{"compound": "H2NaPd", "space_group": "P4/mmm", "method": "r²SCAN", "E_f [eV/atom]": -0.30}
{"compound": "MoO12Te3Y2", "space_group": "Pnma", "method": "r²SCAN+rVV10", "E_f [eV/atom]": -2.25}
{"compound": "RbPH", "space_group": "P1", "method": "r²SCAN+rVV10", "E_f [eV/atom]": -0.40}
{"compound": "beryllium hexaaluminate (BeAl6O10)", "space_group": "P21/c", "method": "LAK", "E_f [eV/atom]": -3.24, "experiment": "BeAl6O10 (phase not stated): formation enthalpy = -5619.1 kJ/mol (298 K)"}
{"compound": "wurtzite zinc(II) oxide", "space_group": "P63mc", "method": "B3LYP", "E_f [eV/atom]": -1.67, "experiment": "formation enthalpy = -348 kJ/mol, or -1.803 eV/atom (zincite, 298 K)"}
{"compound": "CaP2Pt7Sb2", "space_group": "I4/mmm", "method": "r²SCAN", "E_f [eV/atom]": -0.62}
{"compound": "Zr5AlSb3", "space_group": "P63/mcm", "method": "r²SCAN", "E_f [eV/atom]": -0.80}
{"compound": "BiLiSr", "space_group": "Pnma", "method": "r²SCAN+D4", "E_f [eV/atom]": -1.00}